Crystal	Symmetry	Functional	Result	experiment
PdCu4Ga	P-3m1	r²SCAN	energy above hull 83 meV/atom; cohesive energy 3.89 eV/atom; states at Fermi level 0.32 per eV per atom; unenhanced Sommerfeld coefficient 4.50 mJ/(mol K²); density 9.49 g/cm³	-
TaNb2Zn	P4mm	r²SCAN	energy above hull 70 meV/atom; cohesive energy 5.60 eV/atom; states at Fermi level 0.83 per eV per atom; unenhanced Sommerfeld coefficient 7.80 mJ/(mol K²); density 10.56 g/cm³; formation energy with spin-orbit coupling -0.028 eV/atom	-
LaRh2Ga	R-3m	r²SCAN	energy above hull 101 meV/atom; cohesive energy 5.18 eV/atom; states at Fermi level 0.43 per eV per atom; unenhanced Sommerfeld coefficient 4.08 mJ/(mol K²); density 8.77 g/cm³	-
MgAg	Pnma	r²SCAN	energy above hull 42 meV/atom; cohesive energy 2.46 eV/atom; states at Fermi level 0.31 per eV per atom; unenhanced Sommerfeld coefficient 1.44 mJ/(mol K²); density 6.04 g/cm³	MgAg (beta', Pm-3m): density = 6.033 g/cm³ (single crystal, 300 K)
Ca2AgSn2	C2/m	r²SCAN	energy above hull 10 meV/atom; cohesive energy 3.34 eV/atom; states at Fermi level 0.33 per eV per atom; unenhanced Sommerfeld coefficient 3.85 mJ/(mol K²); density 5.23 g/cm³; formation energy with spin-orbit coupling -0.632 eV/atom	-
ScNbSnC	P-3m1	r²SCAN	energy above hull 65 meV/atom; cohesive energy 5.97 eV/atom; states at Fermi level 0.56 per eV per atom; unenhanced Sommerfeld coefficient 5.24 mJ/(mol K²); density 6.58 g/cm³; formation energy with spin-orbit coupling -0.633 eV/atom	-
Ag3Zn4In	Pmma	r²SCAN	energy above hull 67 meV/atom; cohesive energy 2.10 eV/atom; states at Fermi level 0.25 per eV per atom; unenhanced Sommerfeld coefficient 4.72 mJ/(mol K²); density 8.84 g/cm³	-
Ca2Pd4GeSi3	P-4m2	r²SCAN	energy above hull 51 meV/atom; cohesive energy 4.59 eV/atom; states at Fermi level 0.43 per eV per atom; unenhanced Sommerfeld coefficient 10.2 mJ/(mol K²); density 6.19 g/cm³	-